[r2SCAN+rVV10] FeS in Cmme, at 300 K: phonon frequency below which 50% of the heat is carried = 61 cm-1, phonon frequency below which 90% of the heat is carried = 132 cm-1
[r2SCAN] belovite-type NaSr3GdP3O12F, at 300 K: phonon frequency below which 50% of the heat is carried = 47 cm-1, phonon frequency below which 90% of the heat is carried = 146 cm-1
[r2SCAN] Cd4BeS5 in I-4, at 300 K: phonon frequency below which 50% of the heat is carried = 29 cm-1, phonon frequency below which 90% of the heat is carried = 57 cm-1
[r2SCAN] Al3Pd5 in Pbam, at 600 K: phonon frequency below which 50% of the heat is carried = 63 cm-1, phonon frequency below which 90% of the heat is carried = 141 cm-1
[r2SCAN+rVV10] PdS2 in C2/m, at 600 K: phonon frequency below which 50% of the heat is carried = 76 cm-1, phonon frequency below which 90% of the heat is carried = 146 cm-1
[r2SCAN+U] VAlInF6 in P312, at 300 K: phonon frequency below which 50% of the heat is carried = 105 cm-1, phonon frequency below which 90% of the heat is carried = 296 cm-1
[r2SCAN] Cr3RbS3 in P6_3/m, at 300 K: phonon frequency below which 50% of the heat is carried = 80 cm-1, phonon frequency below which 90% of the heat is carried = 196 cm-1
[r2SCAN] In2Cu2SiS6 in Cc, at 300 K: phonon frequency below which 50% of the heat is carried = 27 cm-1, phonon frequency below which 90% of the heat is carried = 49 cm-1
[r2SCAN+U] TiFeLaCaO6 in Pc, at 300 K: phonon frequency below which 50% of the heat is carried = 62 cm-1, phonon frequency below which 90% of the heat is carried = 259 cm-1
[r2SCAN] RuSbAs in Pmn2_1, at 300 K: phonon frequency below which 50% of the heat is carried = 89 cm-1, phonon frequency below which 90% of the heat is carried = 179 cm-1
[r2SCAN] Cu3ZnCr8Se16 in R3m, at 300 K: phonon frequency below which 50% of the heat is carried = 48 cm-1, phonon frequency below which 90% of the heat is carried = 96 cm-1
[r2SCAN] TiScSbO6 in P-31c, at 600 K: phonon frequency below which 50% of the heat is carried = 74 cm-1, phonon frequency below which 90% of the heat is carried = 255 cm-1
[r2SCAN] Ga4CaSrO8 in Imm2, at 300 K: phonon frequency below which 50% of the heat is carried = 57 cm-1, phonon frequency below which 90% of the heat is carried = 271 cm-1
[r2SCAN+U] FeSO4F in C2/c, at 300 K: phonon frequency below which 50% of the heat is carried = 65 cm-1
[r2SCAN] ZnSm2BaO5 in Pnma, at 300 K: phonon frequency below which 50% of the heat is carried = 49 cm-1, phonon frequency below which 90% of the heat is carried = 183 cm-1
[r2SCAN] reidite (ZrSiO4) in I41/a, at 600 K: phonon frequency below which 50% of the heat is carried = 108 cm-1, phonon frequency below which 90% of the heat is carried = 399 cm-1
[r2SCAN+U] CoVO3 in P-1, at 300 K: phonon frequency below which 50% of the heat is carried = 82 cm-1, phonon frequency below which 90% of the heat is carried = 223 cm-1
[r2SCAN+rVV10] Sc2S3 in P-3m1, at 300 K: phonon frequency below which 50% of the heat is carried = 64 cm-1, phonon frequency below which 90% of the heat is carried = 161 cm-1
[r2SCAN] Ti3Al in P63/mmc, at 300 K: phonon frequency below which 50% of the heat is carried = 123 cm-1, phonon frequency below which 90% of the heat is carried = 231 cm-1
[r2SCAN] Al2AuAgO4 in P-6m2, at 600 K: phonon frequency below which 50% of the heat is carried = 127 cm-1, phonon frequency below which 90% of the heat is carried = 391 cm-1
[r2SCAN] SrO2 in C2/c, at 300 K: phonon frequency below which 50% of the heat is carried = 73 cm-1, phonon frequency below which 90% of the heat is carried = 167 cm-1
[r2SCAN] AuCuS4 in P2/c, at 300 K: phonon frequency below which 50% of the heat is carried = 40 cm-1, phonon frequency below which 90% of the heat is carried = 75 cm-1
[r2SCAN+U+rVV10] MnF4 in P2_1/c, at 300 K: phonon frequency below which 50% of the heat is carried = 50 cm-1, phonon frequency below which 90% of the heat is carried = 261 cm-1
[r2SCAN] ZnAl2S4 in I-4, at 300 K: phonon frequency below which 50% of the heat is carried = 52 cm-1, phonon frequency below which 90% of the heat is carried = 90 cm-1